According to LDA, In2NP [P3m1, no. 156] (P3m1-ordered, unlike-pair fraction 38%) (remark: doubtful: it includes the strain energy of another functional's geometry) has an energy relative to the P3m1 ordering with 25% unlike pairs of 8.782 meV/atom.